Calculated properties

TiCo3Ga2 in P4/mmm by r2SCAN -> average interband ε₂ between 800 and 2500 nm 20
orthorhombic Ag5Sb in No. 65 by r2SCAN -> average interband ε₂ between 800 and 2500 nm 31
hexagonal CuPdTa in No. 187 by r2SCAN -> average interband ε₂ between 800 and 2500 nm 25
Ca3Au2Ge3 in Cmcm by r2SCAN -> average interband ε₂ between 800 and 2500 nm 17
tetragonal AlZn2SrGe in No. 107 by r2SCAN -> average interband ε₂ between 800 and 2500 nm 20
tetragonal PtVHf2N in No. 123 by r2SCAN -> average interband ε₂ between 800 and 2500 nm 27
tetragonal Zn4Sr2Ge3Si in No. 115 by r2SCAN -> average interband ε₂ between 800 and 2500 nm 14
Nb5Ge3C in P63/mcm by r2SCAN -> average interband ε₂ between 800 and 2500 nm 45
tetragonal PdMoZrHf in No. 99 by r2SCAN -> average interband ε₂ between 800 and 2500 nm 43
tetragonal PtRhNi2 in No. 139 by r2SCAN -> average interband ε₂ between 800 and 2500 nm 49
Zr2RhPt5 in Pbam by r2SCAN -> average interband ε₂ between 800 and 2500 nm 19
tetragonal CuTiHf in No. 107 by r2SCAN -> average interband ε₂ between 800 and 2500 nm 40
orthorhombic Rh5SrP3 in No. 63 by r2SCAN -> average interband ε₂ between 800 and 2500 nm 35
hexagonal CuPtLa in No. 187 by r2SCAN -> average interband ε₂ between 800 and 2500 nm 31
trigonal Zn2LaSb2 in No. 164 by r2SCAN+rVV10 -> average interband ε₂ between 800 and 2500 nm 15
Pd3Ag2Au6 in C2/m by r2SCAN -> average interband ε₂ between 800 and 2500 nm 32
YZrGa4 in Immm by r2SCAN -> average interband ε₂ between 800 and 2500 nm 21
orthorhombic AuNi2Ba2 in No. 71 by r2SCAN -> average interband ε₂ between 800 and 2500 nm 26
orthorhombic Zn2AgPd6 in No. 69 by r2SCAN -> average interband ε₂ between 800 and 2500 nm 24
tetragonal Cu4Hf3 in No. 139 by r2SCAN -> average interband ε₂ between 800 and 2500 nm 23
tetragonal Rh2AsTe in No. 99 by r2SCAN+rVV10 -> average interband ε₂ between 800 and 2500 nm 12
TiTaInC in P-6m2 by r2SCAN -> average interband ε₂ between 800 and 2500 nm 33
YAgZn in P63/mmc by r2SCAN -> average interband ε₂ between 800 and 2500 nm 35
trigonal GaAu3Mg2 in No. 164 by r2SCAN -> average interband ε₂ between 800 and 2500 nm 52
rhombohedral Y8As3NSe4 in No. 166 by r2SCAN -> average interband ε₂ between 800 and 2500 nm 9.2
orthorhombic Pt5RhSc2 in No. 55 by r2SCAN -> average interband ε₂ between 800 and 2500 nm 28
TiNiAg in I4mm by r2SCAN -> average interband ε₂ between 800 and 2500 nm 22
orthorhombic Bi2Rh3As in No. 36 by r2SCAN -> average interband ε₂ between 800 and 2500 nm 40
tetragonal Pt4Pd4Ir in No. 139 by r2SCAN -> average interband ε₂ between 800 and 2500 nm 67
La4IrS3 in Cmmm by r2SCAN+rVV10 -> average interband ε₂ between 800 and 2500 nm 14
tetragonal Ni4SrSi4 in No. 137 by r2SCAN -> average interband ε₂ between 800 and 2500 nm 29
tetragonal AlNi4Fe3 in No. 139 by r2SCAN -> average interband ε₂ between 800 and 2500 nm 24